Calculated properties

Formula; Space group; System; Method; Remark; Formation energy with Fermi level in mid gap [eV]
CuAu-ordered copper aluminium disulphide; -; substitutional Mg on the Al site, at the defect's most favorable μ limit; r²SCAN with HSE06 band edges; further charges may be stable; -0.26
PdSeO3 (palladium(II) selenite); #12; substitutional Cl on the O site, 4i site, fractional coordinates 0.11, 0, 0.87, in equilibrium with the competing phases the host would decompose into; r²SCAN+rVV10 with HSE06 band edges; further charges may be stable; 1.94
rocksalt aluminium nitride; -; substitutional Tm on the Al site, at the defect's most favorable μ limit; r²SCAN with HSE06 band edges; -; 2.84
WS2 (tungsten(IV) sulfide); #187; antisite S on the W sublattice, Wyckoff site 2h, x = 1/3, y = 2/3, z = 0.32, optimal growth conditions for forming this defect; r²SCAN+rVV10 with HSE06 band edges; further charges may be stable; 3.48
tetragonal zirconium(IV) oxide; -; substitutional Li on the Zr site, at the defect's most favorable μ limit; r²SCAN with HSE06 band edges; -; 0.63
orthorhombic potassium calcium trifluoride; #62; substitutional Y on the Ca site, at the defect's most favorable μ limit; r²SCAN with HSE06 band edges; further charges may be stable; -2.43
LaSb3O9; #63; La vacancy, at the defect's most favorable μ limit; r²SCAN with HSE06 band edges; -; 4.79
beta-K2CO3; C2/c; interstitial Li, in the growth that favours it most; r²SCAN with HSE06 band edges; further charges may be stable; 0.62
Sr2ZnBiP; #11; substitutional Fe on the Zn site, at the defect's most favorable μ limit; r²SCAN+rVV10 with HSE06 band edges; -; 0.94